| formula | space group | method | E_f [eV per atom] |
|---|---|---|---|
| Na3CuF6 | R-3 | r2SCAN+U | -2.49 |